Computed values

Within GAM, MgBr2 (Fm-3m) (remark: doubtful: the cell is unstable against strain in DFT) is found to have an elastic constant C11 of 101.5 GPa, an elastic constant C12 of 2.19 GPa and an elastic constant C44 of -16.91 GPa.